DFT results

Within r2SCAN+rVV10, RbGaAs (C2/m, #12) is found to have an absolute value of the nuclear quadrupole coupling constant of gallium of 15.2 MHz, a highest pure quadrupole resonance frequency of gallium of 8.33 MHz, an As-site Vzz of -8.75 ×10²¹ V/m², an As quadrupolar asymmetry parameter ηQ of 0.12, an absolute value of the nuclear quadrupole coupling constant of arsenic of 65.8 MHz and a highest pure quadrupole resonance frequency of arsenic of 33.0 MHz.
Within r2SCAN+U, Ag₃Ni₂RhO₆ (C2/m, #12) is found to have a cell volume per atom of 12 Å³/atom.
Within r²SCAN, LaNi3Si2 (P63/mmc) is found to have a La-site Vzz of -7.75 ×10²¹ V/m², a La quadrupolar asymmetry parameter ηQ of 0.00, an absolute value of the nuclear quadrupole coupling constant of lanthanum of 38.6 MHz, a highest pure quadrupole resonance frequency of lanthanum of 8.27 MHz, a Si-site Vzz of 0.50 ×10²¹ V/m² and a Si quadrupolar asymmetry parameter ηQ of 0.00.
BaSb₂Te₄ (R3̄m, #166) was studied in rVV10 (remark: doubtful: the gap is so narrow that the bands may be inverted), where its mh* (harmonic average over directions) equals 0.168 m0.
Within r²SCAN, PtGaO₄ (I4₁md, #109) is found to have a reflectance at a wavelength of 450 nm of 21 %, a reflectance at a wavelength of 550 nm of 16 %, a reflectance at a wavelength of 633 nm of 13 % and a reflectance at a wavelength of 650 nm of 13 %.
CuAuGa (I4mm) was studied in r²SCAN, where its 400–700 nm absorption cross section per volume of a sphere in water in the small-particle limit equals 19 μm²/μm³ and its 700–1350 nm absorption cross section per volume of a sphere in water in the small-particle limit equals 2.3 μm²/μm³.
A P-on-Si substitution in clinopyroxene zinc metasilicate was studied in r2SCAN with HSE06 band edges, where its ZPL energy for hole capture by the 0 charge state equals 5.20 eV, its structural relaxation energy after a defect of charge 0 captures a hole equals 1.45 eV, its mean phonon energy ħω for hole capture at q = 0 equals 57 meV, its Huang–Rhys factor (lower bound) for hole capture in the 0 charge state equals 25.5, its classical barrier for nonradiative hole capture in charge state 0 equals 2.42 eV and its Eem (radiative h⁺ capture, initial charge 0) equals 3.75 eV.
Within r2SCAN+rVV10, BaSrCu2 (P63mc) is found to have a Ba-site Vzz of -6.37 ×10²¹ V/m², a Ba quadrupolar asymmetry parameter ηQ of 0.00, an absolute value of the nuclear quadrupole coupling constant of barium of 36.4 MHz, a highest pure quadrupole resonance frequency of barium of 18.2 MHz, a Sr-site Vzz of -0.43 ×10²¹ V/m² and a Sr quadrupolar asymmetry parameter ηQ of 0.00.
F on O's site in Y3ScO6 (R-3) (site 18f at 0.03 0.21 0.4, in the growth that favours it most) was studied in r2SCAN with HSE06 band edges, where its E_form at the VBM (q = +1) equals -4.35 eV, its E_form at the VBM (q = 0) equals 0.80 eV and its E_form at the VBM (q = -1) equals 6.85 eV.
Within r²SCAN, Zr₁₂Ti₃CrRu₈O₄ (R3̄m, #166) is found to have a net spin moment of 0.0 μB/atom.
A Cu substitutional in diamond (carbon) was studied in DD-RSH-CAM, where its transition level ε(+/2+) measured from the VBM equals 0.20 eV, its transition level ε(+/2+) measured down from the CBM equals 5.37 eV, its transition level ε(-/0) measured from the VBM equals 2.45 eV, its transition level ε(-/0) measured down from the CBM equals 3.12 eV and its transition level ε(2-/-) measured from the VBM equals 4.19 eV.
The (001) face of Fe₂Zn₅ (C2/m, #12) was studied in RPBE, where its C adsorption energy (RPBE) equals 3.02 eV.
a film of zircon-type CaCrO₄ (100) on tetragonal CuGaS₂ (101) was studied in r2SCAN+rVV10, where its W_sep equals 0.382 J m-2, its shortest film–substrate distance equals 1.94 Å and its potential step due to the interface dipole equals -0.358 eV.
Within r2SCAN+rVV10, Cu₂MnHfS₄ (Pc, #7) is found to have a maximum local magnetic moment of 4.17 Bohr magnetons, a μ0M of 0.00 T and an energy of the lowest non-ferromagnetic order relative to the ferromagnetic state of -52.2 meV per magnetic atom.
Within LDA, SbAsO₄ (I4₁/a, #88) is found to have a softest optical mode frequency at q = 0 (negative if unstable) of 71.75 cm-1.
Within r²SCAN, Ba₂YTiO₆ (Fm3̄m, #225) is found to have a shear modulus of 71.7 GPa, a Young's modulus of 183 GPa, a transverse contraction ratio of 0.28, a crystal density of 5.71 g/cm³, a B of 139 GPa and an AU of 0.27.
Within r2SCAN + SOC, valence-band holes in Ba₂Lu₂O₅ (P4/mmm, #123) is found to have a Seebeck coefficient S at T = 300 K and doping concentration 1e+18 cm⁻³ of 674 uV/K, a Seebeck coefficient S at T = 300 K and doping concentration 1e+19 cm⁻³ of 476 uV/K, a Seebeck coefficient S at T = 300 K and doping concentration 1e+20 cm⁻³ of 282 uV/K and a Seebeck coefficient S at T = 300 K and doping concentration 1e+21 cm⁻³ of 114 uV/K.
Ce₃ScO₄Br₄ (Amm2, #38) was studied in r2SCAN+rVV10 shifted to the HSE06 gap, where its threshold energy for direct absorption of 1 per micrometer equals 3.51 eV, its calculated absorption onset energy minus bandgap equals 0.10 eV, its threshold energy for direct absorption of 10 per micrometer equals 6.73 eV, its optical absorption coefficient for vertical transitions at a wavelength of 589 nm equals 0.00 per μm and its theoretical maximum power conversion efficiency of a 0.5 μm thick solar cell from direct absorption equals 0.9 %.
Within r²SCAN, the (010) surface of BaSrCa2Si2 (Pmn21) is found to have a specific surface energy of 0.6 J m-2.
Within r2SCAN+rVV10, a film of η′-Cu₆Sn₅ (110) on hexagonal BN (0001) is found to have a shortest film–substrate distance of 2.28 Å and a potential step due to the interface dipole of 1.04 eV.
Within r2SCAN+D4, Y₆(NH₂)₂As₅ (C2/m, #12) is found to have an enthalpy of formation of -1.3 eV atom⁻¹.
Tm₈Rh₅C₁₂ (C2/m, #12) was studied in r²SCAN, where its Fermi-level DOS projected onto Tm 5d orbitals (per eV per Tm atom) equals 0.18, its Fermi-level DOS projected onto Rh 4d orbitals (per eV per Rh atom) equals 0.25 and its Fermi-level DOS projected onto C 2p orbitals (per eV per C atom) equals 0.10.
Within r²SCAN, CaAu2Zn2Ga2 (R-3m) is found to have a stiffness coefficient c11 of 151 GPa, a stiffness coefficient c12 of 77.7 GPa, a stiffness coefficient c13 of 51.7 GPa, a stiffness coefficient c33 of 72.0 GPa, a stiffness coefficient c44 of 8.0 GPa and a stiffness coefficient c14 of -2.9 GPa.
LaBiO₄ (I4₁/a, #88) was studied in r²SCAN, where its Fröhlich α (electrons) equals 2.24, its e⁻ polaron binding energy equals 98 meV, its effective mass of the electron polaron equals 0.76 m0, its hole–LO-phonon Fröhlich coupling αh equals 6.06 and its effective longitudinal optical phonon frequency equals 42 meV.